Calculated properties

cubic BiTi<sub>3</sub> in Pm-3n
functional: r2SCAN meta-GGA
d(log moment)/d(log volume): 0.81
bulk modulus −V(∂P/∂V): 110 GPa

trigonal Ga<sub>2</sub>AgAu<sub>2</sub>La in P-3m1
functional: TM
remark: doubtful: it includes the strain energy of another functional's geometry
formation energy per atom: -0.51 eV atom⁻¹

orthorhombic ordered InP<sub>0.75</sub>Sb<sub>0.25</sub> in Amm2, +1.5% biaxial strain in the (100) plane
functional: r2SCAN meta-GGA
average volume per atom: 28.6 Å3/atom

YRhF7 in P21/c
functional: r2SCAN meta-GGA
formation energy per atom: -2.93 eV atom⁻¹

monoclinic Re<sub>4</sub>Si<sub>7</sub> in Cm
functional: B3LYP
calculated electronic band gap: 0.78 eV
experiment: ReSi1.75 (alloy, triclinic, P1): band gap = 0.12 eV (298 K, indirect, optical measurements)

orthorhombic CaLiSb in Pnma
functional: r2SCAN meta-GGA
most intense Raman peak: 266 cm^-1
area % of the strongest Raman peak: 39
scattering efficiency of the strongest Raman line: 1200 ×10⁻⁹ per cm per sr
total Raman efficiency S<sub>tot</sub>: 3100 ×10⁻⁹ per cm per sr
⟨ε<sub>∞</sub>⟩: 9.03

monoclinic Er<sub>2</sub>CeRb<sub>3</sub>S<sub>6</sub> in C2/m
functional: r2SCAN+rVV10 shifted to the HSE06 gap
long-wavelength limit of the optical refractive index n<sub>∞</sub>: 2.00
high-frequency dielectric constant ε<sub>∞</sub>: 3.99
index of refraction at 589 nm: 2.05
long-wavelength birefringence: 0.073
birefringence value (Δn) at λ = 589 nm: 0.084
Abbe coefficient: 27

trigonal ordered Ba<sub>0.5</sub>Sr<sub>0.5</sub>PdGa in P-3m1
functional: r2SCAN meta-GGA
formation energy per atom: -0.66 eV atom⁻¹

monoclinic ordered RuAs<sub>0.5</sub>P<sub>1.5</sub> in Pm
functional: r2SCAN meta-GGA
remark: signs depend on the cell's orientation
linear electro-optic coefficient r<sub>23</sub>: -0.30 pm/V
linear electro-optic coefficient r<sub>42</sub>: -0.14 pm/V
linear electro-optic coefficient r<sub>51</sub>: -0.12 pm/V
linear electro-optic coefficient r<sub>53</sub>: -0.10 pm/V

hexagonal FeCo<sub>3</sub>Sc<sub>2</sub> in P6<sub>3</sub>/mmc
functional: DFT (PBEsol)
formation energy per atom: -0.35 eV atom⁻¹

Mg<sub>0.629</sub>Hg<sub>0.371</sub>Te in F-43m, random solid solution
functional: r2SCAN+rVV10
formation energy per atom: -0.70 eV atom⁻¹

CaIr6Al12 in R-3m
functional: r2SCAN meta-GGA
Drude plasma energy ħΩ_p: 3.55 eV
r.m.s. Fermi speed: 5.18 ×10⁵ m/s
λ × ρ<sub>0</sub>: 22.8 ×10⁻¹⁶ Ω m²
smallest principal plasma frequency: 3.31 eV
largest principal plasma frequency: 3.66 eV
best-axis ρλ: 22.4 ×10⁻¹⁶ Ω m²